crystal	symmetry	functional	remark	result
Li2CuTaSe4	P-42m	r2SCAN+rVV10	-	cell volume V 212.8 Å³; number of atoms in the cell 8
hexagonal In2ZnP2	P-6m2	r2SCAN+rVV10	-	cell volume V (5 atoms) 135.8 Å³
tetragonal Ta2B	I4/mcm	DFT (r2SCAN)	-	cell volume V 163.4 Å³; number of atoms in the cell 12
rhombohedral GeS	R3m	DFT-PBE	-	cell volume V (hexagonal axes) 126.3 Å³; number of formula units Z 3; volume per atom 21.06 Å³
orthorhombic Ni2PdCo3	Amm2	EAM (force field)	-	cell volume V (Z = 2) 141.7 Å³
hexagonal AuScO2	P6_3/mmc	MACE-MPA-0 (machine-learned potential)	-	cell volume V (Z = 2) 114.0 Å³; volume per atom 14.25 Å³
monoclinic CuAg	C2/m	DFT (r2SCAN)	-	cell volume V (Z = 4) 115.5 Å³
hexagonal InCdNH2	P-6m2	rev-vdW-DF2	-	cell volume V (Z = 1) 79.23 Å³
Ga2O3	Pbcn	DFT-PBEsol	-	cell volume V (Z = 4) 189.5 Å³
K(NH3)BH4	R3m	DFT-PBE	-	cell volume V (hexagonal axes) 337.8 Å³; number of formula units Z 3
MnCo2In3	P4/mmm	HISS	doubtful: it relaxed to a cell whose proportions differ from the given one's by over 8%	cell volume V (Z = 1) 112.6 Å³
orthorhombic CdGaO4B	Ccc2	DFT (r2SCAN)	-	cell volume V (Z = 8) 727.4 Å³; volume per atom 12.99 Å³